Computed values

crystal  space group  functional  remark  κL along a at room temperature (BTE, r2SCAN+U) [W/(m K)]  lattice contribution to the thermal conductivity along b at room temperature (Peierls–Boltzmann equation, r2SCAN with a Hubbard U correction) [W/(m K)]  c-axis lattice thermal conductivity at room temperature from the Boltzmann transport equation with r2SCAN+U [W/(m K)]  largest eigenvalue of κ_lat (r2SCAN+U, phonon BTE, T = 300 K) [W/(m K)]  r2SCAN+U BTE mean phonon thermal conductivity at room temperature neglecting phonon-isotope scattering [W/(m K)]
Ba3 Cd1 Co2 O6  Pnma  r²SCAN+U  without scattering by spins  1.86  1.90  1.30  1.90  1.70
Ni1 O6 Se1 Zn2  C2/c  r²SCAN+U  without scattering by spins  8.83  12.12  13.28  13.30  11.59